{"formula": "GeSbSeS glass (atomic ratio Ge:Sb:Se:S = 44:21:12:23)", "xc": "r2SCAN+rVV10", "remark": "a learned potential made the glass; this method failed its lab check; its conductivities tend to be low", "thermal conductivity at room temperature from Allen-Feldman theory [W/m·K]": 0.204, "thermal diffusivity coefficient at room temperature [mm²/s]": 0.137}
{"formula": "TiVS2", "sg": "Pmma, no. 51", "xc": "r2SCAN + SOC", "m_orb(V) for M ∥ b [μB]": -0.022}
{"formula": "SrAg2As2", "sg": "P4/nmm", "xc": "r2SCAN", "ε_2^inter(0.5 eV)": 32, "ε_2^inter(0.75 eV)": 26, "ε_2^inter(1 eV)": 14, "ε_2^inter(1.25 eV)": 9.5, "ε_2^inter(1.5 eV)": 5.6, "ε_2^inter(2 eV)": 4.7}
{"formula": "AgVO3·H2O", "sg": "Pnma, no. 62", "xc": "r2SCAN+rVV10", "elastic shear modulus [GPa]": 15.4, "modulus of elasticity [GPa]": 39.2, "transverse contraction ratio": 0.27, "mass density [g/cm^3]": 4.01, "bulk modulus B [GPa]": 21.9, "universal elastic anisotropy index": 3.6}
{"formula": "BaRh3As2", "sg": "C2/m", "xc": "r2SCAN", "elastic shear modulus [GPa]": 38.8, "modulus of elasticity [GPa]": 102, "transverse contraction ratio": 0.31, "mass density [g/cm^3]": 8.30, "bulk modulus B [GPa]": 84.7, "universal elastic anisotropy index": 1.1}
{"formula": "Ba3(BO3)As", "sg": "P63/mmc, no. 194", "case": "O_{As} center", "xc": "DD-RSH-CAM", "(+1/0) charge transition level above the VBM [eV]": 1.62, "(+1/0) charge transition level below the CBM [eV]": 1.25, "(0/−1) charge transition level above the VBM [eV]": 2.28, "(0/−1) charge transition level below the CBM [eV]": 0.59}
{"formula": "SrNiRuO6", "sg": "C2, no. 5", "xc": "r2SCAN+U", "bulk modulus B [GPa]": 107}
{"formula": "MgZnO2", "sg": "R3m, no. 160", "case": "under 2 GPa pressure", "xc": "r2SCAN", "a [angstrom]": 3.214, "c lattice constant [angstrom]": 15.64, "mass density [g/cm^3]": 4.331, "average nearest-neighbor distance [angstrom]": 1.958, "min. O–1NN distance [angstrom]": 1.953, "first-shell O bond distance (max.) [angstrom]": 1.977}
{"formula": "CaPb5Br12", "sg": "C2/m", "xc": "r2SCAN+rVV10", "minimum Ca–Br interatomic distance [angstrom]": 2.90, "minimum Pb–Br interatomic distance [angstrom]": 3.03}
{"formula": "Zr6MnRu5", "sg": "Immm, no. 71", "xc": "r2SCAN", "Fermi-level DOS projected onto Zr 4d orbitals (per eV per Zr atom)": 0.20, "Fermi-level DOS projected onto Mn 3d orbitals (per eV per Mn atom)": 0.31, "Fermi-level DOS projected onto Ru 4d orbitals (per eV per Ru atom)": 0.17}
{"formula": "LiBaTl4", "sg": "Cmcm", "xc": "r2SCAN", "V/N [Å³/atom]": 29}
{"formula": "Zr3S4", "sg": "Cmmm", "xc": "r2SCAN", "computed band gap E_g [eV]": 0.0}
{"formula": "CsCl-type MgPd", "xc": "r2SCAN", "remark": "elastically unstable", "elastic stiffness constant C11 [GPa]": 95.3, "elastic stiffness constant C12 [GPa]": 108, "elastic stiffness constant C44 [GPa]": 58.7}
{"formula": "Bi4TeS5(11-2) surface", "sg": "C2/m, no. 12", "xc": "r2SCAN+rVV10", "specific surface energy [J/m²]": 0.3}
{"formula": "NiIr2O6", "sg": "P42/mnm, no. 136", "xc": "HSE06", "computed minimum direct band gap [eV]": 0.75}
{"formula": "Ba2Cu4Sb3As", "sg": "P-4m2, no. 115", "xc": "r2SCAN", "optical dielectric constant (real part, 633 nm)": 6.5, "imaginary part of the dielectric constant at a wavelength of 633 nm": 5.7}
{"formula": "Hf2ZrPt4Sb4", "sg": "I-42m, no. 121", "case": "electrons in the conduction band", "xc": "HSE06 + SOC", "Seebeck coefficient at 900 K and a carrier concentration of 1e+18 cm⁻³ [uV/K]": -711, "Seebeck coefficient at 900 K and a carrier concentration of 1e+19 cm⁻³ [uV/K]": -516, "Seebeck coefficient at 900 K and a carrier concentration of 1e+20 cm⁻³ [uV/K]": -326, "Seebeck coefficient at 900 K and a carrier concentration of 1e+21 cm⁻³ [uV/K]": -157}
{"formula": "BaSrCoUO6", "sg": "P21, no. 4", "xc": "r2SCAN+U", "mass density [g/cm^3]": 7.15, "energy relative to competing phases [meV atom⁻¹]": 16}
{"formula": "Hf3Mo2Au", "sg": "P4/mmm, no. 123", "xc": "r2SCAN", "C_abs/V of a small sphere in water (400–700 nm) [μm²/μm³]": 14, "C_abs/V of a small sphere in water (700–1350 nm) [μm²/μm³]": 4.9}
{"formula": "Na2TlInF6", "sg": "R3, no. 146", "xc": "HSE06+BSE", "binding energy E_b of the lowest-energy direct exciton [eV]": 1.284, "lowest bright exciton energy [eV]": 4.184, "refractive index at 589 nm including excitonic effects": 1.741}
{"formula": "Ni2PtZn", "sg": "I-4m2, no. 119", "xc": "r2SCAN", "Fermi-level DOS projected onto Ni 3d orbitals (per eV per Ni atom)": 0.93, "Fermi-level DOS projected onto Pt 5d orbitals (per eV per Pt atom)": 0.36, "Fermi-level DOS projected onto Zn 3d orbitals (per eV per Zn atom)": 0.012}
{"formula": "C3H4KN7O", "sg": "P21, no. 4", "xc": "r2SCAN+rVV10", "size of the O NMR quadrupolar coupling C_Q [MHz]": 8.17, "highest-frequency O NQR line [MHz]": 2.20}
{"formula": "YNi4Al", "sg": "Cmmm", "xc": "MACE-MPA-0 (machine-learned potential)", "E_form [eV atom⁻¹]": -0.5}
{"formula": "Ti2Hf3WC3", "sg": "P3m1, no. 156", "xc": "PBEsol", "elastic tensor component C33 [GPa]": 304.1, "elastic tensor component C44 [GPa]": 42.43, "Poisson's ratio (Voigt–Reuss–Hill average)": 0.290, "longitudinal acoustic velocity (polycrystalline average) [km/s]": 4.912, "polycrystalline transverse sound velocity [km/s]": 2.673, "elastic Debye temperature θ_D [K]": 365.8}
{"formula": "CaLaAg3", "sg": "Cmcm, no. 63", "xc": "r2SCAN", "elastic shear modulus [GPa]": 14.9, "modulus of elasticity [GPa]": 40.6, "transverse contraction ratio": 0.36, "mass density [g/cm^3]": 6.50, "bulk modulus B [GPa]": 46.3, "universal elastic anisotropy index": 0.37}
{"formula": "RuNi5", "sg": "Amm2, no. 38", "case": "(010)-plane biaxial strain: +1.2%", "xc": "HSE06", "N(E) within ~0.2 eV of E_F [states/eV per atom]": 0.343, "electron spin polarization in an energy window around E_F [%]": -29.78, "highest spin moment of any atom [μB]": 1.662}
{"formula": "LaCuOS (lanthanum copper oxysulfide)", "sg": "P4/nmm, no. 129", "case": "Va_{La} center, defect formation energy minimized over growth conditions", "xc": "r2SCAN with HSE06 band edges", "remark": "further charges may be stable", "formation energy with the Fermi level at midgap [eV]": 0.99}
{"formula": "PbAl2Ti2O8", "sg": "P-3, no. 147", "xc": "HSE06", "computed band gap E_g [eV]": 5.7}
{"formula": "InAlCr2O6", "sg": "R3, no. 146", "xc": "r2SCAN+U", "saturation magnetic polarisation J_s [T]": 0.69}
{"formula": "LaIBr2", "sg": "Cmcm, no. 63", "xc": "r2SCAN+rVV10 shifted to the HSE06 gap", "refractive index n_a at 589 nm": 2.34, "n_b(589 nm)": 2.27, "n (E ∥ c, λ = 589 nm)": 2.23}
{"formula": "K3MgIr2O9", "sg": "P63/mmc, no. 194", "xc": "r2SCAN", "Fermi-level DOS including spin-orbit effects [per eV per atom]": 0.24, "cohesive energy including spin-orbit coupling [eV atom⁻¹]": 4.28}
{"formula": "KTlBa2Br6", "sg": "R3, no. 146", "xc": "PET-MAD-S 1.6 (machine-learned potential)", "V/N [Å³/atom]": 43}